Sc2V3O8 in C2/m / r2SCAN, with HSE06's ε∞ / highest phonon frequency at Γ with the non-analytical term correction 828 cm^-1